r2SCAN+rVV10 predicts that cubic Th$_{3}$Bi$_{4}$ (I$\bar{4}$3d) has an E$_{form}$ of -0.8 eV per atom.